{"compound": "Tl2PbS2", "space_group": "R-3m", "system": "temperature: 300", "method": "Boltzmann equation in PET-MAD, on a structure that the potential relaxed and DFT didn't", "avg. phonon linewidth/frequency (300 K, BTE, ML potential) [%]": 9.10}